First-principles data

Crystal & Space group & Case & Functional & Result \\
\hline
BaAg$_{2}$SiTe$_{2}$S$_{2}$ & C2 & - & r2SCAN+rVV10 & computed direct band gap 0.72 eV; computed band gap with SOC 0.72 eV \\
Ca5Si3 & I4/mcm & - & r2SCAN & computed E$_{g}$ 0.0 eV \\
SrMgSn2Se4 & Cmmm & +1.5% biaxial strain in the (100) plane & r2SCAN & atomic volume 27 Å3/atom \\
Ag$_{5}$NiSn$_{2}$ & R3m & - & OFR2 & electronic density of states near the Fermi level (within about 0.2 eV) 0.364 states/eV per atom \\